Calculations on K2Li2PuSe4 (C2/m) with r²SCAN+rVV10 yield a cohesive energy per atom of 3.72 eV per atom, a calculated density of 4.70 g/cm³ and a formation energy with SOC of -1.557 eV per atom.
With r2SCAN meta-GGA, we obtain for Ba12Zn6In (Im-3) a cohesive energy per atom of 2.03 eV per atom and a calculated density of 4.41 g/cm³.